DFT results

Compound  Space group  Functional  Result
CsLaS2  R-3m  GGA-PBEsol  unit cell volume (hexagonal axes, 12 atoms) 378.2 Å³
Tl₄CaO₃  No. 160  r2SCAN+rVV10  unit cell volume (hexagonal axes) 486.2 Å³; number of formula units Z 3; volume per atom 20.26 Å³
BaTaO₃  No. 221  r2SCAN meta-GGA  unit cell volume 68.50 Å³; number of formula units Z 1
LiNbOsSn  No. 216  LAK  conventional cell volume 261.5 Å³; number of atoms in the cell 16
PdPt₂Au  No. 166  r2SCAN meta-GGA  cell volume (hexagonal axes, Z = 6) 377.5 Å³
TlSnSbBr₆  No. 149  HSE06 hybrid DFT  unit cell volume (Z = 1) 354.1 Å³
Sr₆Ag₃AlSn₂  No. 5  r2SCAN meta-GGA  unit cell volume 797.9 Å³; number of formula units Z 2
SnZnO₂  No. 156  DFT-LDA  cell volume (Z = 1) 59.29 Å³
C  No. 227  optB88-vdW  cell volume V 45.74 Å³; number of atoms in the cell 8
Na₂PdH₂  No. 139  r2SCAN meta-GGA  conventional cell volume (10 atoms) 141.1 Å³
YWN3  C2/m  HSE06 hybrid DFT  unit cell volume (Z = 4) 285.8 Å³; volume per atom 14.29 Å³
LiZrRhGe  No. 216  GGA-PBEsol  unit cell volume (Z = 4) 236.6 Å³